Crystal, Space group, expt., Theory, Result
hcp Tm, P63/mmc, bulk modulus 45.6 GPa (298 K), DFT (PBEsol), bulk modulus 48 GPa
NaTlIn2Cl4, P2/m, -, r2SCAN meta-GGA, density 4.106 g/cm³; mean distance to the nearest neighbour 3.021 Å; lattice constant a 7.640 Å; lattice constant b 4.335 Å; lattice constant c 7.717 Å; β of the conventional cell 108.7 °
ordered Mg0.25Cd0.25Hg0.5Se, P3m1, -, DFT (PBEsol), elastic constant C44 12.06 GPa; Poisson's ratio (Hill average) 0.373; longitudinal speed of sound in a polycrystal 3.293 km/s; transverse speed of sound in a polycrystal 1.483 km/s; elastic Debye temperature 164.0 K
SrVO3Cl, Pnma, -, r2SCAN meta-GGA, formation energy -2.84 eV per atom
K4MgU3O12, Im-3m, -, r2SCAN meta-GGA, field gradient's asymmetry (U) 0.00
LaPd8Ga4, I4/mmm, -, r2SCAN meta-GGA, permittivity at 633 nm (ε1) -5.0; permittivity at 633 nm (ε2) 19
Co7Pt6, R-3m, -, r2SCAN meta-GGA, nearest neighbours (Co–Co) 2.37 Å; nearest neighbours (Pt–Pt) 2.54 Å; nearest neighbours (Co–Pt) 2.61 Å
TlCu2MnS4, I-42m, -, r2SCAN meta-GGA, states at the Fermi level per eV per atom of its element (Tl 6s) 0.015; states at the Fermi level per eV per atom of its element (Tl 6p) 0.037; states at the Fermi level per eV per atom of its element (Cu 3d) 0.48; states at the Fermi level per eV per atom of its element (Mn 3d) 0.33; states at the Fermi level per eV per atom of its element (S 3p) 0.36
SrHfO3, Pnma, "a = 4.069 Å (perovskite, pseudocubic cell, on the paper's own axes)", rev-vdW-DF2, lattice constant a 5.808 Å; lattice constant b 8.175 Å; lattice constant c 5.773 Å
La2Ru5Ga9, I4/mmm, -, r2SCAN meta-GGA, plasma energy 2.3 eV; root mean square Fermi speed 0.36 ×10⁶ m/s; states of both spins at Fermi level 0.26 per eV per atom; electron phonon coupling lambda 0.22; transport electron phonon coupling 0.22; phonon energy below which half of the transport coupling lies 17 meV
InGa2O4F, R-3m, -, r2SCAN+rVV10, volume 11.5 Å³ per atom
Fr2NbSeCl5, I4mm, -, r2SCAN meta-GGA, mean electronic relative permittivity 3.215; long-wavelength refractive index (mean over directions) 1.793